Crystal; Space group; Functional; Result
LaRh5Si2; Immm; r2SCAN; unit-cell volume (16 atoms) 257.0 Å³
Hf2PdN; Cmcm; HSE06; "unit-cell volume 239.5 Å³; number of formula units Z 4"
PtAu; P6_3/mmc, No. 194; EAM (force field); "unit-cell volume (4 atoms) 63.84 Å³; volume per atom 15.96 Å³"
RuCo3Ni2; Pmmm, No. 47; MACE-MPA-0 (machine-learned potential); unit-cell volume (6 atoms) 69.47 Å³